Simulation summary

| Crystal | Symmetry | Theory | Energy above the convex hull [meV/atom] | Cohesive energy E$_{c}$ [eV atom⁻¹] | Theoretical density [g/cc] |
|---|---|---|---|---|---|
| Mg$_{4}$SrBa$_{3}$F$_{16}$ | Cm | r2SCAN | 14 | 5.21 | 4.39 |